DFT results

C10H23NOZn in P-1, No. 2 was studied in r²SCAN+rVV10, where its average Bader charge of N equals -1.08 e, its average Bader charge of H equals 0.00 e, its average Bader charge of Zn equals 1.07 e, its average Bader charge of C equals 0.12 e and its average Bader charge of O equals -1.23 e.

CaLaPdAu in Amm2 was studied in r²SCAN, where its (ρλ)_max (worst transport axis) equals 26.2 ×10⁻¹⁶ Ω m².

Within r²SCAN+U+rVV10, CsTiVBr6 in C2 is found to have a volume of 36 A^3/atom.

Pd2Ag4Au3 in C2/m, No. 12 was studied in r²SCAN, where its unscreened Drude plasma frequency ħω_p equals 6.45 eV, its minimum unscreened plasma energy over polarizations equals 6.08 eV, its quasi-static Q_LSPR (−ε_1/ε_2) at 633 nm equals 0.68, its solar absorptance α_s (opaque) equals 30 %, its visible light transmittance of a 10 nm film equals 36 % and its hyperbolic bandwidth equals 0.00 eV.

RbMnI2Cl in P4/mmm, No. 123 was studied in r²SCAN+U+rVV10, where its effective mass of electrons equals 0.31 m_e.

Within r²SCAN, Y4Mg3S9 in I41/amd, No. 141 is found to have a shear modulus μ of 28 GPa and a Young's modulus E of 73 GPa.

Within r²SCAN with HSE06 band edges, Ti incorporated on the Ta sublattice (TiTa) in monoclinic RbTaO3 (site 4h at 0 0.19 0.5) is found to have a (0/-1) acceptor level above the valence band of 1.29 eV, a (0/-1) acceptor level below the conduction band of 3.84 eV, a (-1/-2) double acceptor level above the valence band of 4.78 eV and a (-1/-2) double acceptor level below the conduction band of 0.35 eV.

Within r²SCAN+rVV10, V2SiSe5 in C2/m (remark: the magnetic order is undecided) is found to have a net magnetization of 0.5 Bohr magnetons per atom.

Ca2TaWO6 in P21/m was studied in r²SCAN+U, where its maximum sphere-projected spin moment equals 1.35 Bohr magnetons and its energy by which the best altermagnetic configuration is favored over the best non-altermagnetic one equals -12 meV per magnetic atom.

ScPd2Ga on AlN(0001) was studied in r²SCAN with HSE06 band edges (remark: this method failed its lab check), where its Schottky barrier height for electrons equals 2.90 eV and its Schottky barrier height for holes equals 2.71 eV.

Within r²SCAN, YbCu4Al8 in I4/mmm, No. 139 is found to have a reflectance at 450 nm of 70 %, a reflectance at 550 nm of 65 %, a reflectance at 633 nm of 64 % and a reflectance at 650 nm of 64 %.

TiFeB2 in Amm2, No. 38 was studied in GGA-PBEsol, where its net magnetization equals 0.4 Bohr magnetons per atom.

AgBO2 in C2/m, No. 12 was studied in r²SCAN shifted to the HSE06 gap, where its long-wavelength index of refraction equals 1.84, its high-frequency dielectric constant equals 3.40, its RI at 589 nm equals 1.88, its Δn(λ → ∞) equals 0.036, its birefringence (λ = 589 nm) equals 0.037 and its ν_d equals 30.

Conduction electrons in ε-TaN in P-62m, No. 189 was studied in HSE06 + spin-orbit coupling, where its absolute Seebeck coefficient S(T = 900 K) at doping level N = 1e+18 cm⁻³ equals -2 uV/K, its absolute Seebeck coefficient S(T = 900 K) at doping level N = 1e+19 cm⁻³ equals -2 uV/K, its absolute Seebeck coefficient S(T = 900 K) at doping level N = 1e+20 cm⁻³ equals -2 uV/K and its absolute Seebeck coefficient S(T = 900 K) at doping level N = 1e+21 cm⁻³ equals -5 uV/K.

La2MgPt3P4 in P-4m2 was studied in r²SCAN, where its absorptive part of the interband relative permittivity at 0.5 eV equals 56, its absorptive part of the interband relative permittivity at 0.75 eV equals 32, its absorptive part of the interband relative permittivity at 1 eV equals 20, its absorptive part of the interband relative permittivity at 1.25 eV equals 18, its absorptive part of the interband relative permittivity at 1.5 eV equals 16 and its absorptive part of the interband relative permittivity at 2 eV equals 14.

Ir3WO8 in Immm was studied in r²SCAN, where its calculated energy band gap equals 0.0 eV.

Within rVV10, MoBr6 in P-31m, No. 162 (at 4.5 GPa) is found to have a volume of 25 A^3/atom.

Within GGA-PBEsol, CoAg7 in I4/mmm, No. 139 (on the lattice of CoPd7) is found to have a softest optical mode frequency at q = 0 (negative if unstable) of 109.6 1/cm.

Within r²SCAN+rVV10 and r²SCAN, galena (PbS) is found to have an electron–LO-phonon coupling constant α_e of 0.586, a conduction-band polaron binding energy of 16 meV, an electron polaron mass of 0.19 m_e, a Fröhlich coupling constant α for holes of 0.539, a polaronic binding energy of a hole of 15 meV and a polaron-renormalised hole mass of 0.16 m_e.

Cs2Ni2RhS4 in Fmmm was studied in r²SCAN+rVV10, where its magnitude of e²qQ/h at the S site equals 6.20 MHz and its highest zero-field quadrupole resonance frequency of the S nuclei equals 3.45 MHz.

Within r²SCAN, LaYBiO2 in I4mm, No. 107 is found to have a density of states at the Fermi level of 0.14 per eV per atom.

Rh3InSnSe2 in R-3m, No. 166 was studied in r²SCAN, where its Drude plasma frequency equals 1.75 eV, its RMS Fermi velocity equals 3.31 ×10⁵ m/s, its product of resistivity and mean free path equals 60.3 ×10⁻¹⁶ Ω m², its smallest principal plasma frequency equals 1.68 eV, its max. plasma freq. equals 1.79 eV and its figure of merit ρλ along the optimal transport axis equals 58.3 ×10⁻¹⁶ Ω m².

Li incorporated on the Cd sublattice (LiCd) in ordered Hg0.25Cd0.75Se in Pmn21, No. 31 (site 2a at 0 0.83 0.5) was studied in HSE, where its (0/-1) acceptor level above the valence band equals 0.05 eV and its (0/-1) acceptor level below the conduction band equals 1.09 eV.

NbMnRuAl in F-43m, No. 216 was studied in r²SCAN, where its unscreened Drude plasma frequency ħω_p equals 3.03 eV, its lowest plasmon frequency equals 19.07 eV, its solar absorptance α_s (opaque) equals 45 %, its visible light transmittance of a 10 nm film equals 19 % and its average imaginary part of the interband relative permittivity (800–2500 nm) equals 35.

Pr2Ni5B4 in C2/m, No. 12 was studied in r²SCAN, where its hyperbolic bandwidth equals 0.00 eV and its average imaginary part of the interband relative permittivity (800–2500 nm) equals 34.

orthorhombic BaBr2 in Pnma was studied in r²SCAN-L, where its calculated energy band gap equals 4.6 eV.

tetragonal WB (001) on hexagonal MoS2 (0001) was studied in r²SCAN+rVV10 with HSE06 band edges (remark: this method failed a lab check: a barrier's change between two metals on one substrate), where its Schottky barrier height for electrons equals 0.37 eV and its Schottky barrier height for holes equals 1.07 eV.

La2ZrTe5 in Pnma, No. 62 was studied in r²SCAN+rVV10, where its lanthanum electric field gradient (V_zz) equals 5.38 ×10²¹ V/m², its η_Q(La) equals 0.08, its magnitude of e²qQ/h at the La site equals 26.8 MHz, its highest zero-field quadrupole resonance frequency of the La nuclei equals 5.73 MHz, its zirconium electric field gradient (V_zz) equals 5.13 ×10²¹ V/m² and its η_Q(Zr) equals 0.64.

Ca4MgTe5 in R-3m, No. 166 was studied in GAM, where its formation energy from the elements equals -1.0 eV atom⁻¹.

Y3SbBi2 in P-3m1, No. 164 was studied in HSE03+SOC, where its volume equals 31 A^3/atom.

Within HSE12s, AgPbTeF in P4/nmm, No. 129 (at 6 GPa) is found to have a calculated E_g (direct) of 2.322 eV.

Ni3ZnC in Pm-3m was studied in r²SCAN, where its K_0 equals 214 GPa.